Computed values

| Crystal | Space group | System | Method | Remark | Calculated band gap [eV] |
|---|---|---|---|---|---|
| cubic PtAg3 | Pm-3m | uniaxially strained by -1% along [001] | HISS | - | 0.0 |
| monoclinic Ba2ScZrS6 | P21/c | - | HSE | - | 0.0 |
| Y2PtAl3 | R-3m | - | HSEsol | - | 0.0 |
| plutonium triiodide (PuI3) | - | freestanding sheet | HSE | doubtful | 2.2 |